First-principles data

MgInAlTe₄ [No. 82], lithium substitutional on magnesium | DD-RSH-CAM (remark: further charges may be stable) | charge-state transition level (-/0) referenced to the VBM: 0.36 eV | charge-state transition level (-/0) under the CBM: 2.16 eV
Ba₂In₅P₅ [No. 62], selenium substitutional on phosphorus, multiplicity 4, Wyckoff letter c, fractional position 0.38, 0.25, 0.51 | DD-RSH-CAM | charge-state transition level (0/+) referenced to the VBM: 0.81 eV | charge-state transition level (0/+) under the CBM: 0.02 eV
NaBS2O8 [P2/c], interstitial H | r2SCAN with HSE06 band edges | charge-state transition level (-/+) referenced to the VBM: 4.72 eV | charge-state transition level (-/+) under the CBM: 3.52 eV
4H-SiC [P63mc], Mg on Si's site next to O on C's site | r2SCAN (remark: at or just beyond a band edge in HSE06) | charge-state transition level (+/2+) referenced to the VBM: -0.35 eV
Cu₂Ga₂Se₃S [No. 5], selenium vacancy, Wyckoff position 2a (0, 0.74, 0) | HSE06 (remark: further charges may be stable) | charge-state transition level (0/2+) referenced to the VBM: 0.19 eV | charge-state transition level (0/2+) under the CBM: 1.35 eV | charge-state transition level (2-/0) referenced to the VBM: 1.39 eV | charge-state transition level (2-/0) under the CBM: 0.14 eV
Ta₂Pt₃Se₈ [No. 55], tantalum antisite on the platinum site, Wyckoff position 2a (0, 0, 0) | r2SCAN with HSE06 band edges | charge-state transition level (2+/3+) referenced to the VBM: 0.11 eV | charge-state transition level (2+/3+) under the CBM: 1.06 eV | charge-state transition level (+/2+) referenced to the VBM: 0.56 eV | charge-state transition level (+/2+) under the CBM: 0.61 eV | charge-state transition level (0/+) referenced to the VBM: 1.13 eV | charge-state transition level (0/+) under the CBM: 0.04 eV
columbite-type MgV₂O₆, nickel substitutional on magnesium | HSE06 (remark: further charges may be stable) | charge-state transition level (+/2+) referenced to the VBM: 0.17 eV | charge-state transition level (+/2+) under the CBM: 3.39 eV | charge-state transition level (0/+) referenced to the VBM: 0.39 eV | charge-state transition level (0/+) under the CBM: 3.17 eV | charge-state transition level (-/0) referenced to the VBM: 3.23 eV | charge-state transition level (-/0) under the CBM: 0.33 eV
CaBi₂O₄ [No. 15], chlorine substitutional on oxygen, 8f (0.1, 0.06, 0.28) | HSE06 | charge-state transition level (-/+) referenced to the VBM: 3.12 eV | charge-state transition level (-/+) under the CBM: 0.55 eV
AgCuAl2Te4 [I-4], Ag vacancy | HSE06 | charge-state transition level (-/0) referenced to the VBM: 0.08 eV | charge-state transition level (-/0) under the CBM: 2.04 eV
Mg₂Si₂AsP₃ [No. 5], phosphorus vacancy, multiplicity 4, Wyckoff letter c, fractional position 0.25, 0.26, 0.71 | r2SCAN with HSE06 band edges (remark: further charges may be stable) | charge-state transition level (+/3+) referenced to the VBM: 0.23 eV | charge-state transition level (+/3+) under the CBM: 1.70 eV | charge-state transition level (0/+) referenced to the VBM: 1.04 eV | charge-state transition level (0/+) under the CBM: 0.89 eV | charge-state transition level (-/0) referenced to the VBM: 1.39 eV | charge-state transition level (-/0) under the CBM: 0.54 eV
Na2B12I12 [P-1], I vacancy, site 2i at 0.33 0.49 0.24 | DD-RSH-CAM | charge-state transition level (0/+) referenced to the VBM: 1.01 eV | charge-state transition level (0/+) under the CBM: 2.77 eV | charge-state transition level (-/0) referenced to the VBM: 3.55 eV | charge-state transition level (-/0) under the CBM: 0.23 eV
ZrOTe [P4/nmm], Te vacancy | r2SCAN+rVV10 with HSE06 band edges (remark: further charges may be stable) | charge-state transition level (0/2+) referenced to the VBM: 0.91 eV | charge-state transition level (0/2+) under the CBM: 0.38 eV
Bi₂GeO₅ [No. 36], germanium self-interstitial | r2SCAN with HSE06 band edges (remark: further charges may be stable) | charge-state transition level (3+/4+) referenced to the VBM: 2.37 eV | charge-state transition level (3+/4+) under the CBM: 1.39 eV
CuGa₃As₂Se₂ [No. 115], terbium substitutional on copper | HSE06 (remark: further charges may be stable; 4f levels left out) | charge-state transition level (+/2+) referenced to the VBM: 0.94 eV | charge-state transition level (+/2+) under the CBM: 0.03 eV | charge-state transition level (0/+) referenced to the VBM: 0.97 eV | charge-state transition level (0/+) under the CBM: 0.00 eV
Ba₂Y₂O₅ [No. 12], zirconium substitutional on yttrium | DD-RSH-CAM | charge-state transition level (0/+) referenced to the VBM: 5.68 eV | charge-state transition level (0/+) under the CBM: 0.04 eV
YAgTe₂ [No. 113], magnesium substitutional on yttrium | r2SCAN+rVV10 with HSE06 band edges | charge-state transition level (-/0) referenced to the VBM: 0.02 eV | charge-state transition level (-/0) under the CBM: 1.43 eV
sulvanite Cu₃NbTe₄, hydrogen interstitial | r2SCAN+rVV10 with HSE06 band edges | charge-state transition level (0/+) referenced to the VBM: 0.59 eV | charge-state transition level (0/+) under the CBM: 0.93 eV | charge-state transition level (-/0) referenced to the VBM: 0.89 eV | charge-state transition level (-/0) under the CBM: 0.63 eV
BN [F-43m], O on N's site | PBE0 | charge-state transition level (-/+) referenced to the VBM: 5.80 eV
Sr4SeS3 [C2/m], Cl on S's site, site 2d at 0 0.5 0.5 | r2SCAN+rVV10 with HSE06 band edges | charge-state transition level (0/+) referenced to the VBM: 3.22 eV | charge-state transition level (0/+) under the CBM: 0.05 eV
rutile GeO₂, arsenic substitutional on germanium | HSE06 | charge-state transition level (-/+) referenced to the VBM: 3.61 eV | charge-state transition level (-/+) under the CBM: 0.13 eV
SiSe₂ [No. 122], arsenic substitutional on selenium | r2SCAN+rVV10 with HSE06 band edges | charge-state transition level (0/+) referenced to the VBM: 0.30 eV | charge-state transition level (0/+) under the CBM: 2.98 eV | charge-state transition level (-/0) referenced to the VBM: 1.54 eV | charge-state transition level (-/0) under the CBM: 1.74 eV
chalcopyrite BeSiAs2 [I-42d], Li on Be's site | DD-RSH-CAM | charge-state transition level (-/0) referenced to the VBM: 0.06 eV | charge-state transition level (-/0) under the CBM: 1.62 eV
tetragonal YNbO4 [I41/a], F on O's site | r2SCAN with HSE06 band edges | charge-state transition level (0/+) referenced to the VBM: 4.12 eV
Sr₅Ge₂N₆ [No. 15], nitrogen self-interstitial | HSE06 (remark: further charges may be stable) | charge-state transition level (-/0) referenced to the VBM: 1.80 eV | charge-state transition level (-/0) under the CBM: 0.70 eV
Zr₂ON₂ [No. 1], zirconium vacancy, Wyckoff position 1a (0.79, 0.32, 0.04) | r2SCAN with HSE06 band edges (remark: further charges may be stable) | charge-state transition level (3+/4+) referenced to the VBM: 1.01 eV | charge-state transition level (3+/4+) under the CBM: 1.64 eV | charge-state transition level (2+/3+) referenced to the VBM: 1.03 eV | charge-state transition level (2+/3+) under the CBM: 1.62 eV | charge-state transition level (4-/2+) referenced to the VBM: 1.26 eV | charge-state transition level (4-/2+) under the CBM: 1.39 eV
TeO₂ [No. 15], niobium substitutional on tellurium | DD-RSH-CAM | charge-state transition level (-/+) referenced to the VBM: 2.65 eV | charge-state transition level (-/+) under the CBM: 2.04 eV | charge-state transition level (3-/-) referenced to the VBM: 4.17 eV | charge-state transition level (3-/-) under the CBM: 0.52 eV
LiMg4Os2H13 [P63/mmc], interstitial Os | DD-RSH-CAM | charge-state transition level (3+/4+) referenced to the VBM: 1.25 eV | charge-state transition level (3+/4+) under the CBM: 4.56 eV | charge-state transition level (2+/3+) referenced to the VBM: 1.27 eV | charge-state transition level (2+/3+) under the CBM: 4.54 eV | charge-state transition level (0/2+) referenced to the VBM: 3.29 eV | charge-state transition level (0/2+) under the CBM: 2.52 eV
SrWO4 [P4/nbm], interstitial H | r2SCAN with HSE06 band edges | charge-state transition level (-/+) referenced to the VBM: 4.05 eV | charge-state transition level (-/+) under the CBM: 1.29 eV
α-V₂O₅, molybdenum substitutional on vanadium | r2SCAN+rVV10 with HSE06 band edges (remark: further charges may be stable) | charge-state transition level (0/+) referenced to the VBM: 2.67 eV | charge-state transition level (0/+) under the CBM: 0.59 eV
chalcopyrite-type CuPN₂, copper vacancy | HSE06 (remark: further charges may be stable) | charge-state transition level (-/0) referenced to the VBM: 0.43 eV | charge-state transition level (-/0) under the CBM: 2.86 eV
OsSbSe [No. 14], antimony vacancy | DD-RSH-CAM | charge-state transition level (-/0) referenced to the VBM: 0.67 eV | charge-state transition level (-/0) under the CBM: 0.95 eV | charge-state transition level (2-/-) referenced to the VBM: 1.02 eV | charge-state transition level (2-/-) under the CBM: 0.61 eV | charge-state transition level (3-/2-) referenced to the VBM: 1.34 eV | charge-state transition level (3-/2-) under the CBM: 0.29 eV
Bi₆ZnO₇(PO₄)₂ [No. 5], nitrogen substitutional on oxygen, multiplicity 4, Wyckoff letter c, fractional position 0.18, 0.69, 0.85 | HSE06 | charge-state transition level (0/+) referenced to the VBM: 0.28 eV | charge-state transition level (0/+) under the CBM: 3.78 eV | charge-state transition level (-/0) referenced to the VBM: 1.29 eV | charge-state transition level (-/0) under the CBM: 2.77 eV